When Sr2Co(PO4)2 (P21/c) is calculated with r²SCAN+U, the C44 is 22.5 GPa, the C55 is 31.5 GPa, the C66 is 36.2 GPa, the C15 is 8.0 GPa, the C25 is 10.3 GPa and the C35 is 15.1 GPa.

We ran r²SCAN+rVV10 on Mg2CdSb6 (I4122, No. 98) and found that its theoretical band gap Eg is 0.4 eV.

When Al2SbTe (P-3m1, No. 164) is calculated with r²SCAN+rVV10, the density ρ is 4.12 g/cm3, the energy relative to competing phases is 46 meV atom⁻¹ and the energy of cohesion is 3.49 eV per atom.

When V3Co2Ir (C2/m, No. 12) is calculated with vdW-DF3-opt2, the electronic density of states near the Fermi level (within about 0.4 eV) is 1.159 states/eV per atom.

When Tl2UZr2Se6 (C2/m, No. 12) is calculated with r²SCAN+rVV10, the orbital-resolved DOS at EF for Tl 6s (eV⁻¹ per Tl atom) is 0.009, the orbital-resolved DOS at EF for Tl 6p (eV⁻¹ per Tl atom) is 0.075, the orbital-resolved DOS at EF for U 6d (eV⁻¹ per U atom) is 0.55, the orbital-resolved DOS at EF for U 5f (eV⁻¹ per U atom) is 0.38, the orbital-resolved DOS at EF for Zr 4d (eV⁻¹ per Zr atom) is 1.15 and the orbital-resolved DOS at EF for Se 4p (eV⁻¹ per Se atom) is 0.087.

When TiNbAl2 (P4/mmm, No. 123) is calculated with r2SCAN meta-GGA, the Ti 3d PDOS per atom integrated over occupied states is 2.9, the DOS-weighted average of E − EF over occupied Ti 3d states is -1.56 eV, the Nb 4d PDOS per atom integrated over occupied states is 4.5, the DOS-weighted average of E − EF over occupied Nb 4d states is -2.08 eV, the Al 3p PDOS per atom integrated over occupied states is 2.3 and the DOS-weighted average of E − EF over occupied Al 3p states is -3.19 eV.

When YPt3Si (I4mm) is calculated with r2SCAN meta-GGA, the N(EF) with SOC is 0.47 per eV per atom and the atomisation energy per atom including spin-orbit effects is 5.97 eV per atom.

When antimony-121 Mössbauer spectra of Na2CeSbS4 (P2/m, No. 10) is calculated with r2SCAN meta-GGA, the isomeric shift of Sb referred to InSb is -8.98 mm/s, the quadrupole coupling eQV_zz at the Sb site is 0.56 mm/s, the main component Vzz of the EFG tensor at Sb is -1.28 ×10²¹ V/m² and the ηQ(Sb) is 0.86.